| Crystal | Space group | Case | Functional | Remark | Result |
|---|---|---|---|---|---|
| FeGeMoO$_{6}$ | P4$_{2}$nm | - | r2SCAN+U | - | DOS effective mass m$_{d}$* of the conduction band 8.7 m₀; CB effective density of states at 300 K 6.4e+20 cm⁻³; gap to the next-higher conduction band in the same spin channel 0.00 eV; effective mass (holes) 5.7 m₀; density-of-states mass m$_{d}$* for holes 9.7 m₀; hole effective density of states (Nv) at 300 K 7.6e+20 cm⁻³ |
| Sc$_{3}$CuGa$_{2}$ | P-3m1 | - | r2SCAN | - | worst-axis ρ$_{0λ}$ 25.1 ×10⁻¹⁶ Ω m² |
| C$_{4}$H$_{10}$ClNO | P-1 | - | r2SCAN+rVV10 | - | DOS effective mass m$_{d}$* of the conduction band 2.8 m₀; CB effective density of states at 300 K 1.2e+20 cm⁻³; energy of the next conduction band above the lowest one 0.22 eV; effective mass (holes) 5.3 m₀; density-of-states mass m$_{d}$* for holes 6.7 m₀; hole effective density of states (Nv) at 300 K 4.4e+20 cm⁻³ |
| Rb$_{2}$PuO$_{2}$F$_{4}$ | C2/m | - | r2SCAN | - | atomic volume 17.8 Å^3/atom |
| glassy lanthanum yttrium aluminum oxynitride (La$_{0.54}$Y$_{0.24}$Al$_{0.22}$O$_{0.629}$N$_{0.581}$) | - | - | r2SCAN+rVV10 | a learned potential made the glass | electronic dielectric constant 5.35; ε(0) 25.8 |
| Na2AsTe3 | P21/c | - | r2SCAN+rVV10 with the gap of HSE06, with independent particles | - | film extinction coefficient at 193 nm 1.72; real part of the film's complex refractive index at 193 nm 1.62 |
| CaRu$_{2}$GeSi | I4mm | - | r2SCAN | - | worst-axis ρ$_{0λ}$ 47.0 ×10⁻¹⁶ Ω m² |
| C15 PuNi$_{2}$ | - | - | r2SCAN | - | maximum sphere-projected spin moment 4.66 μ_B |
| spinel Yb$_{2}$CdS$_{4}$ | - | - | rev-vdW-DF2 | - | spin moment per Yb atom 0.45 μ_B |
| Cs$_{2}$SeF$_{4}$Cl$_{2}$ | I4/m | (1 0 1)-oriented surface, 11.6 Å film | HISS+SOC | - | computed E$_{g}$ 4.40 eV |
| Sc$_{12}$Co$_{6}$Bi | Im-3 | - | r2SCAN | - | Bader partial charge averaged over Co sites -1.96 e; Bader partial charge averaged over Bi sites -2.06 e |
| I-42d ZnSiAs2(110) on I-42d ZnSnP2(110) | - | - | r2SCAN+rVV10 | - | work of separation (WoS) 1.89 J/m^2; closest atomic contact across the interface 2.27 angstrom; interface dipole 0.03 eV |